{"formula": "P63/mmc MoTe2(0001) with a P4/nmm Ba2OTe(001) overlayer", "xc": "r2SCAN+rVV10 with HSE06 band edges", "valence offset (film less substrate) [eV]": 0.24, "conduction offset (film less substrate) [eV]": 1.45}
{"formula": "Cmcm AgCuS(110) with a Fm-3m NaCl(100) overlayer, coincidence cell 2", "xc": "r2SCAN+rVV10 with HSE06 band edges", "valence offset (film less substrate) [eV]": -4.12, "conduction offset (film less substrate) [eV]": 1.43}
{"formula": "Cmc21 Sr2Nb2O7(010) with a P4/nmm SnO(001) overlayer", "xc": "r2SCAN+rVV10 with HSE06 band edges", "valence offset (film less substrate) [eV]": 3.38, "conduction offset (film less substrate) [eV]": -0.43}
{"formula": "Pmc21 AlGaN2(010) [wurtzite (10-10)] on Pmc21 InGaN2(100) [wurtzite (11-20)], fit 2", "xc": "r2SCAN+rVV10 with HSE06 band edges", "valence offset (film less substrate) [eV]": -0.791, "conduction offset (film less substrate) [eV]": 2.00}
{"formula": "I41/a CaWO4(112) with a R-3 BiI3(0001) overlayer", "xc": "r2SCAN+rVV10 with HSE06 band edges", "valence offset (film less substrate) [eV]": 1.51}
{"formula": "F-43m GaN(110) with a F-43m Li2AgSb(110) overlayer", "xc": "r2SCAN+rVV10 with HSE06 band edges", "valence offset (film less substrate) [eV]": 2.58, "conduction offset (film less substrate) [eV]": 0.25}
{"formula": "Fm-3m LiH(100) with a R-3m RbLaS2(10-14) overlayer", "xc": "r2SCAN+rVV10 with HSE06 band edges", "valence offset (film less substrate) [eV]": -0.418, "conduction offset (film less substrate) [eV]": -0.954}
{"formula": "I4/mmm Sr4P2O(110) on I-42d CuInSe2(101)", "xc": "r2SCAN+rVV10 with HSE06 band edges", "valence offset (film less substrate) [eV]": 0.0140, "conduction offset (film less substrate) [eV]": 1.18}
{"formula": "Pna21 BeSiN2(010) with a P2/c ZnWO4(010) overlayer", "xc": "r2SCAN+rVV10 with HSE06 band edges", "valence offset (film less substrate) [eV]": -0.70, "conduction offset (film less substrate) [eV]": -2.85}
{"formula": "Pmn21 Ag3PS4(010) on R-3m CaCN2(11-20)", "xc": "r2SCAN+rVV10 with HSE06 band edges", "valence offset (film less substrate) [eV]": 0.91, "conduction offset (film less substrate) [eV]": -1.65}
{"formula": "P63/mmc WSe2(0001) with a Fm-3m RbCl(100) overlayer", "xc": "r2SCAN+rVV10 with HSE06 band edges", "valence offset (film less substrate) [eV]": -2.15, "conduction offset (film less substrate) [eV]": 2.72}
{"formula": "I4/mmm Rb2CaH4(001) on Fm-3m SrSe(100)", "xc": "r2SCAN+rVV10 with HSE06 band edges", "valence offset (film less substrate) [eV]": -1.14, "conduction offset (film less substrate) [eV]": 0.351}
{"formula": "F-43m BeSe(110) with an I-42d CuGaS2(110) overlayer", "xc": "r2SCAN+rVV10", "valence offset (film less substrate) [eV]": 0.75}
{"formula": "I-42d AgAlSe2(110) with an I-42d MgGeP2(110) overlayer, coincidence cell 2", "xc": "HSE06", "remark": "this method missed its lab check", "valence offset (film less substrate) [eV]": 0.35, "conduction offset (film less substrate) [eV]": 0.12}
{"formula": "Pm-3m SrTiO3(100) with a F-43m HfPdSn(100) overlayer", "xc": "r2SCAN+rVV10 with HSE06 band edges", "valence offset (film less substrate) [eV]": 3.24, "conduction offset (film less substrate) [eV]": 0.482}
{"formula": "I-42d AgInS2(110) with a P-4m2 AlInP2(112) [zincblende (110)] overlayer, coincidence cell 2", "xc": "r2SCAN+rVV10 with HSE06 band edges", "remark": "not checked against measurements", "valence offset (film less substrate) [eV]": 0.26, "conduction offset (film less substrate) [eV]": 0.99}
{"formula": "I-42d ZnSnSb2(110) with a F-43m AgI(110) overlayer", "xc": "r2SCAN+rVV10 with HSE06 band edges", "remark": "not checked against measurements", "valence offset (film less substrate) [eV]": -1.18, "conduction offset (film less substrate) [eV]": 0.73}
{"formula": "Fm-3m HfO2(111) with an I-42m Ag2BaGeS4(110) overlayer", "xc": "r2SCAN+rVV10 with HSE06 band edges", "valence offset (film less substrate) [eV]": 2.75, "conduction offset (film less substrate) [eV]": -1.05}
{"formula": "P-1 HfZrO4(101) [baddeleyite (-101)] on Pbcm CaNb2O4(011)", "xc": "r2SCAN+rVV10 with HSE06 band edges", "valence offset (film less substrate) [eV]": -3.90, "conduction offset (film less substrate) [eV]": -0.621}
{"formula": "F-43m CdS(110) with a F-43m ZnTe(110) overlayer", "xc": "r2SCAN+rVV10 with dielectric-dependent hybrid r2SCAN band edges", "valence offset (film less substrate) [eV]": 1.45}
{"formula": "F-43m InP(111)A with a P42/nmc Zn3P2(101) overlayer, coincidence cell 4", "xc": "r2SCAN+rVV10 with HSE06 band edges", "valence offset (film less substrate) [eV]": 0.351, "conduction offset (film less substrate) [eV]": 0.140}
{"formula": "I-42d ZnSiAs2(110) with a F-43m CuBr(110) overlayer", "xc": "r2SCAN+rVV10 with HSE06 band edges", "remark": "this method missed its lab check", "valence offset (film less substrate) [eV]": -0.50, "conduction offset (film less substrate) [eV]": -0.01}
{"formula": "P3221 SiO2(01-11) with an I-43d Th3P4(110) overlayer", "xc": "r2SCAN+rVV10 with HSE06 band edges", "valence offset (film less substrate) [eV]": 4.51, "conduction offset (film less substrate) [eV]": -2.81}
{"formula": "R-3 ZnTiO3(0001) on P42/mnm GeO2(101)", "xc": "r2SCAN+rVV10 with HSE06 band edges", "valence offset (film less substrate) [eV]": 1.79, "conduction offset (film less substrate) [eV]": 2.81}
{"formula": "Ia-3 In2O3(100) with a Pnma BaBr2(100) overlayer", "xc": "r2SCAN+rVV10 with HSE06 band edges", "valence offset (film less substrate) [eV]": 0.154, "conduction offset (film less substrate) [eV]": 2.74}
{"formula": "F-43m InAs(110) with a Pnma MgB4(101) overlayer, coincidence cell 2", "xc": "r2SCAN+rVV10 with HSE06 band edges", "valence offset (film less substrate) [eV]": 0.811, "conduction offset (film less substrate) [eV]": 1.19}
{"formula": "R-3m La2GeI2(0001) with a Fm-3m K2PdCl6(111) overlayer", "xc": "r2SCAN+rVV10 with HSE06 band edges", "valence offset (film less substrate) [eV]": -1.71, "conduction offset (film less substrate) [eV]": -0.207}
{"formula": "F-43m ScNiSb(110) with an I4/mmm La2O2Te(103) overlayer, coincidence cell 2", "xc": "r2SCAN+rVV10 with HSE06 band edges", "valence offset (film less substrate) [eV]": -1.10, "conduction offset (film less substrate) [eV]": 1.16}
{"formula": "P-3m1 ZrS2(0001) with a P63/mmc MoTe2(0001) overlayer", "xc": "r2SCAN+rVV10 with HSE06 band edges", "valence offset (film less substrate) [eV]": 0.875, "conduction offset (film less substrate) [eV]": 0.413}
{"formula": "Pm-3m BaSnO3(110) with a P2/c MgWO4(110) overlayer", "xc": "r2SCAN+rVV10 with HSE06 band edges", "valence offset (film less substrate) [eV]": -0.633, "conduction offset (film less substrate) [eV]": 1.60}
{"formula": "F-43m CdTe(100) with an I4/mmm Ba2ZrO4(001) overlayer", "xc": "r2SCAN+rVV10 with HSE06 band edges", "valence offset (film less substrate) [eV]": -1.72, "conduction offset (film less substrate) [eV]": 1.60}
{"formula": "F-43m CdS(100) with a C2/c Li3TaO4(001) overlayer", "xc": "r2SCAN+rVV10 with HSE06 band edges", "valence offset (film less substrate) [eV]": -1.39, "conduction offset (film less substrate) [eV]": 2.66}